- pyrite-type ZnSe2 in Pa-3: G0W0@HSE06 minimum direct G0W0 band gap (HSE06 starting point) 2.25 eV, excess of the smallest direct quasiparticle bandgap over the fundamental one in one-shot GW from HSE06 0.32 eV